Simulation summary

La₂Y₃ScTe₆ (C2/m)
functional: r²SCAN+rVV10
volume-normalized absorption cross section of a small nanosphere in water (400–700 nm): 22 μm²/μm³
volume-normalized absorption cross section of a small nanosphere in water (700–1350 nm): 20 μm²/μm³